| Compound | Space group | System | Functional | Result |
|---|---|---|---|---|
| (100) Sr2In3 surface | Fdd2 | 8.5 Å film | PBEsol | computed bandgap energy 0.00 eV |
| Mg3TiRh4 | R-3m | - | r2SCAN | zz component of the Ti electric-field-gradient tensor in its principal axis system -0.26 ×10²¹ V/m²; quadrupole asymmetry parameter for titanium 0.00; magnitude of e²qQ/h at the Ti site 1.58 MHz; highest zero-field quadrupole resonance frequency of the Ti nuclei 0.339 MHz |
| C11H13N5NiOS4 | P21 | - | r2SCAN+rVV10 | energy separation between the two highest valence bands 0.00 eV |
| MoCo4Al5 | P4/mmm | -1.2% biaxial strain in the (001) plane | PET-OMat-S (machine-learned potential) | strain-induced change in total energy 2.545 meV per atom; avg. in-plane stress (+ = tension) -2.787 GPa |